Within HSE06, orthorhombic Zn₂HgCdS₄ (space group Fmm2, no. 42) is found to have a cell volume V of 726.7 Å³ and a number of atoms in the cell of 32.

triclinic Be₄Si₃CN₈ (space group P1, no. 1) was studied in r2SCAN, where its cell volume V (Z = 1) equals 124.6 Å³.

Within PET-OMAD-S (machine-learned potential), NiAs-type PtSn (space group P63/mmc) is found to have a cell volume V of 79.98 Å³ and a number of atoms in the cell of 4.

sphalerite ZnTe was studied in PBEsol, at 300 K with vibrations, on the crystal relaxed again in that, where its cell volume V equals 225.3 Å³, its number of formula units Z equals 4 and its volume per atom equals 28.16 Å³.

hexagonal NiBa₃Sb₂O₉ (space group P6₃/mmc, no. 194) was studied in r2SCAN+U, where its cell volume V (30 atoms) equals 428.1 Å³ and its volume per atom equals 14.27 Å³.

tetragonal Ga₁₀ZnPdTi₄ (space group P4/mmm, no. 123) was studied in r2SCAN, where its cell volume V equals 242.6 Å³ and its number of formula units Z equals 1.

triclinic BiAg₂NaBrCl₅ (space group P1, no. 1) was studied in r2SCAN, where its cell volume V (10 atoms) equals 267.5 Å³.

monoclinic Ir₄La₈Ba (space group C2/m, no. 12) was studied in PBEsol, where its cell volume V equals 886.7 Å³ and its number of formula units Z equals 2.